TiN(100)/CsF(100) junction | r2SCAN+rVV10 (remark: this method failed a lab check: work of separation) | work of separation W_sep 0.511 J/m^2
InN(0001)A/Pr2O2Se(0001) junction | r2SCAN+rVV10 | work of separation W_sep 1.70 J/m^2 | minimum interfacial distance 2.10 Å
I4/mmm In(101) on I4/mcm Ta5Si3(101), fit 2 | r2SCAN+rVV10 | work of separation W_sep 2.56 J/m^2 | minimum interfacial distance 2.86 Å | contact potential difference Φ(In) − Φ(Ta5Si3) 0.0688 eV
RbDyO2(10-11)/Ga2Te5(101) junction | r2SCAN+rVV10 | work of separation W_sep 1.11 J/m^2 | minimum interfacial distance 1.84 Å | interface dipole barrier -3.34 eV
Lu2Si2O7(010)/SnO2(110) junction | r2SCAN+rVV10 | work of separation W_sep 1.20 J/m^2 | minimum interfacial distance 2.02 Å | interface dipole barrier -1.99 eV
AlF3(11−20) with a Rh(111) overlayer | r2SCAN+rVV10 (remark: this method failed a lab check: a work of adhesion's change between two substrates) | work of separation W_sep 0.35 J/m^2 | min(W_sep, 2γ_metal) 0.35 J/m^2 | angle of contact 150 deg
IrO2(100)/SiC(110) [F-43m] junction | r2SCAN+rVV10 (remark: this method failed a lab check: work of separation) | work of separation W_sep 6.38 J/m^2
P42/nmc HfO2(100) on Fd-3m Ca2Nb2O7(110), fit 2 | r2SCAN+rVV10 | work of separation W_sep 1.90 J/m^2 | minimum interfacial distance 1.94 Å | interface dipole barrier -0.795 eV
P-3m1 PtSe2(0001) on R-3m Sb2Te2Se(0001) | r2SCAN+rVV10 (remark: this method failed a lab check: work of separation) | work of separation W_sep 0.27 J/m^2
NiSb2(110)/Ir(110) junction | r2SCAN+rVV10 | work of separation W_sep 3.93 J/m^2 | minimum interfacial distance 2.56 Å | contact potential difference Φ(NiSb2) − Φ(Ir) -0.360 eV
Ta6S(001)/CuAl2(211) junction | r2SCAN+rVV10 | work of separation W_sep 4.30 J/m^2 | minimum interfacial distance 2.49 Å | contact potential difference Φ(Ta6S) − Φ(CuAl2) -0.55 eV
Pd3B(001)/La2Si2O7(011) junction | r2SCAN+rVV10 (remark: this method failed a lab check: work of separation) | work of separation W_sep 1.03 J/m^2
Ti2AlN(0001)/InGaO3(0001) junction | r2SCAN+rVV10 (remark: this method failed a lab check: work of separation) | work of separation W_sep 4.16 J/m^2
BaMoO4(001)/Sr3Ti2O7(001) junction | r2SCAN+rVV10 | work of separation W_sep 0.88 J/m^2 | minimum interfacial distance 2.50 Å | interface dipole barrier 1.28 eV
Pm-3m YB6(111) on Fm-3m BaTe(100) | r2SCAN+rVV10 (remark: this method failed a lab check: work of separation) | work of separation W_sep 0.774 J/m^2
CuRhO2(01-12)/BaZrN2(001) junction | r2SCAN+rVV10 | work of separation W_sep 1.24 J/m^2 | minimum interfacial distance 2.26 Å | interface dipole barrier 2.51 eV
MoSi2(101) with a CoAl(110) overlayer | r2SCAN+rVV10 | work of separation W_sep 4.11 J/m^2 | min(W_sep, 2γ_metal) 4.11 J/m^2 | angle of contact 57 deg | equilibrium interface separation deq 1.79 Å
TiSi-terminated Ti5Si3(10−11) with an Ag(111) overlayer | r2SCAN+rVV10 | work of separation W_sep 2.34 J/m^2 | min(W_sep, 2γ_metal) 2.34 J/m^2 | angle of contact 27 deg | equilibrium interface separation deq 1.37 Å
TlBiTe2(0001)/WS2(0001) junction | r2SCAN+rVV10 | work of separation W_sep 0.24 J/m^2 | minimum interfacial distance 3.16 Å | interface dipole barrier -0.24 eV
Pm-3m HoMg(100) on Fm-3m TaN(100), fit 2 | r2SCAN+rVV10 | work of separation W_sep 2.57 J/m^2 | minimum interfacial distance 2.16 Å | contact potential difference Φ(HoMg) − Φ(TaN) -0.0871 eV
Si2CN4(100)/CuInTe2(110) junction | r2SCAN+rVV10 | work of separation W_sep 0.729 J/m^2 | minimum interfacial distance 2.09 Å | interface dipole barrier 0.739 eV
Ba2ZnAs2(110)/cubic CuI(110) junction | r2SCAN+rVV10 | work of separation W_sep 0.594 J/m^2 | minimum interfacial distance 2.29 Å | interface dipole barrier -1.23 eV
R-3m Sb(0001) on Pmmn Cu3Sn(021) | r2SCAN+rVV10 | work of separation W_sep 0.76 J/m^2 | minimum interfacial distance 2.58 Å | contact potential difference Φ(Sb) − Φ(Cu3Sn) -0.44 eV
BaMg2As2(0001)/hexagonal MoTe2(0001) junction | r2SCAN+rVV10 | work of separation W_sep 0.390 J/m^2 | minimum interfacial distance 3.12 Å | interface dipole barrier -0.0513 eV
Ca2SiO4(110)/BaAgSb(10-12) junction | r2SCAN+rVV10 | work of separation W_sep 0.954 J/m^2 | minimum interfacial distance 2.48 Å | interface dipole barrier -2.88 eV
CdSnAs2(101)/ZnSnAs2(101) junction, coincidence cell 2 | r2SCAN+rVV10 | ideal work of separation 1.47 J/m^2 | minimum distance across the interface 2.45 Å | interface dipole potential step -0.21 eV
TiSi2(111) [Fddd]/ZnSb2O6(100) junction | r2SCAN+rVV10 (remark: this method failed a lab check: work of separation) | work of separation W_sep 2.50 J/m^2
ThOS(001)/CaTiO3(010) junction | r2SCAN+rVV10 | work of separation W_sep 0.80 J/m^2 | minimum interfacial distance 2.77 Å | interface dipole barrier 1.06 eV
Ti2AlC(0001)/Ga2AsP(112) [zincblende (110)] junction | r2SCAN+rVV10 (remark: this method failed a lab check: work of separation) | work of separation W_sep 3.27 J/m^2
PdTe(10-10)/Ca2SiO4(100) junction | r2SCAN+rVV10 (remark: this method failed a lab check: work of separation) | work of separation W_sep 0.463 J/m^2
PbWO4(101) with a Pt(111) overlayer | r2SCAN+rVV10 (remark: this method failed a lab check: a work of adhesion's change between two substrates) | work of separation W_sep 0.74 J/m^2 | min(W_sep, 2γ_metal) 0.74 J/m^2 | angle of contact 130 deg
ZrSiO4(100)/NbO2(100) junction | r2SCAN+rVV10 | work of separation W_sep 1.12 J/m^2 | minimum interfacial distance 2.09 Å | interface dipole barrier 0.47 eV